Computed values

trigonal GaBNP (#156) / DFT (r2SCAN) / volume of the unit cell (Z = 1) 47.22 Å³
ZrTi2AuN (P4/mmm) / DFT (r2SCAN) / conventional cell volume 76.10 Å³ / number of formula units Z 1
cubic Hf-Ni-Pt compound Hf6NiPt (#200) / DFT (LDA) / unit cell volume (8 atoms) 144.7 Å³
rhombohedral magnesium scandium sulfide (MgSc2S4) (#166) / r²SCAN+D3(BJ) / unit-cell volume (hexagonal axes) 493.8 Å³ / number of formula units Z 3
YScAu2Pb2 (P3m1) / MS-PBEl / unit-cell volume (6 atoms) 142.0 Å³ / volume per atom 23.67 Å³
orthorhombic barium silicide (Ba2Si) (#62) / r²SCAN+rVV10 / unit-cell volume (Z = 4) 453.0 Å³
WNi3Ga2 (P4/mmm) / TPSS / unit cell volume (6 atoms) 73.55 Å³ / volume per atom 12.26 Å³
monoclinic Fe-Pd-Ru compound Fe2Pd8Ru (#12) / DFT (PBEsol) / cell volume (22 atoms) 308.3 Å³ / volume per atom 14.02 Å³
rhombohedral yttrium copper oxide (YCuO3) (#167) / hybrid DFT (HSE06) / volume of the conventional unit cell (hexagonal axes, 30 atoms) 317.8 Å³ / volume per atom 10.59 Å³
trigonal lanthanum iron aluminum oxide (La3FeAl2O9) (#165) / r²SCAN+U / volume of the conventional unit cell 340.5 Å³ / number of formula units Z 2
orthorhombic nickel copper germanide (NiCu6Ge) (#38) / DFT (r2SCAN) / cell volume 187.7 Å³ / number of formula units Z 2
InHHfF6 (P1) / DFT (PBEsol) / unit cell volume (Z = 1) 164.8 Å³